Calculated properties

## Ga2 N1 P1 (space group No. 160)
LDA results
conventional cell volume (hexagonal axes): 183.5 Å³
number of atoms in the cell: 12

## Mn4 S1 Se2 Te1 (space group No. 121)
r2SCAN results
remark: not the ground state
conventional cell volume: 423.9 Å³
number of formula units Z: 2

## Na4 S3 Se3 Ti2 (space group No. 1)
r2SCAN+rVV10 results
conventional cell volume: 260.5 Å³
number of atoms in the cell: 12
volume per atom: 21.71 Å³

## Nb2 Ni1 Si2 (space group No. 71)
PBEsol results
conventional cell volume: 139.7 Å³
number of atoms in the cell: 10
volume per atom: 13.97 Å³

## Al1 Ca1 Ni3 Zn1 (space group No. 10)
HSE12s+SOC results
conventional cell volume (6 atoms): 89.71 Å³

## Ge1 Li2 O3 (space group No. 36)
HSE06 results
conventional cell volume: 254.9 Å³
number of formula units Z: 4
volume per atom: 10.62 Å³

## ordered Co₂Ge₀.₅Si₀.₅ (space group No. 33)
PBEsol results
conventional cell volume: 258.7 Å³
number of atoms in the cell: 24

## Al2 Ge2 K1 Rb1 (space group No. 164)
r2SCAN results
conventional cell volume: 179.3 Å³
number of atoms in the cell: 6

## O2 S1 Sr1 Zr1 (space group No. 123)
PBEsol results
conventional cell volume (Z = 1): 87.53 Å³

## TiNbC2 (space group R-3m)
r2SCAN results
conventional cell volume (hexagonal axes, 12 atoms): 128.7 Å³

## In1 Np2 Pt2 (space group No. 127)
r2SCAN results
conventional cell volume (10 atoms): 229.7 Å³

## Hf1 Mo1 N3 Zr1 (space group No. 44)
PBEsol results
conventional cell volume: 138.2 Å³
number of atoms in the cell: 12
volume per atom: 11.52 Å³

## cubic perovskite CsZnF₃
LDA results
conventional cell volume (Z = 1): 70.62 Å³

## Ca1 Rb2 Se4 Sn2 (space group No. 12)
HSE06 results
conventional cell volume: 586.5 Å³
number of atoms in the cell: 18

## zinc-blende BeTe
TM results
conventional cell volume (8 atoms): 175.8 Å³
volume per atom: 21.98 Å³

## Ni4 Sb4 V3 (space group No. 215)
r2SCAN+rVV10 results
conventional cell volume: 195.2 Å³
number of atoms in the cell: 11

## ordered Cs₀.₇₅Na₀.₂₅Te (space group No. 71)
r2SCAN results
conventional cell volume (16 atoms): 798.4 Å³

## C1 Fe1 Ga1 La2 (space group No. 123)
HSE06 results
remark: doubtful
conventional cell volume: 112.5 Å³
number of atoms in the cell: 5

## Pb1 Te2 Zn1 (space group No. 160)
HSE06+D3 results
conventional cell volume (hexagonal axes): 421.7 Å³
number of atoms in the cell: 12
volume per atom: 35.14 Å³

## C2 Mo3 N4 Ti3 (space group No. 164)
PBEsol results
conventional cell volume (12 atoms): 119.4 Å³
volume per atom: 9.950 Å³

## Ge1 Sn1 (space group No. 216)
PBEsol results
conventional cell volume: 228.0 Å³
number of formula units Z: 4

## monoclinic NbTe₂
r2SCAN+rVV10 results
conventional cell volume: 479.5 Å³
number of formula units Z: 6

## Mn1 Pt1 Sc1 (space group No. 38)
PBE results
conventional cell volume (Z = 6): 319.7 Å³

## As2 Co2 Eu1 (space group No. 139)
PBE results
conventional cell volume (10 atoms): 170.0 Å³

## Co1 Fe4 (space group No. 166)
PET-MAD-S 1.6 (machine-learned potential) results
conventional cell volume (hexagonal axes): 147.6 Å³
number of formula units Z: 3
volume per atom: 9.837 Å³

## rock-salt MgSe (space group Fm-3m)
r2SCAN+rVV10 results
conventional cell volume: 161.8 Å³
number of formula units Z: 4

## Ba1 Ca1 Si4 (space group No. 20)
HSE06 results
conventional cell volume: 560.4 Å³
number of formula units Z: 4

## Sn1 Zr5 (space group No. 65)
SOGGA11 results
conventional cell volume: 278.5 Å³
number of formula units Z: 2

## Fe6CGe2 (space group P-62m)
PBEsol results
conventional cell volume (Z = 1): 96.61 Å³

## NbMo2Si6 (space group C222)
r2SCAN results
conventional cell volume (18 atoms): 246.6 Å³

## Al2 Ru3 Ti1 (space group No. 164)
BEEF-vdW results
conventional cell volume: 83.86 Å³
number of formula units Z: 1

## V4 W1 Zr1 (space group No. 216)
r2SCAN+SOC results
conventional cell volume (Z = 4): 363.7 Å³
volume per atom: 15.15 Å³